| formula | space group | method | distance to the next valence band of its spin [eV] |
|---|---|---|---|
| triclinic LiMnAs2O7 | P1 | r²SCAN+U | 0.79 |
| monoclinic ZnMnSi2O6 | C2/c | r²SCAN+U | 0.02 |
| orthorhombic Cu2VO4(OH) | P2_12_12_1 | DFT-r2SCAN | 0.00 |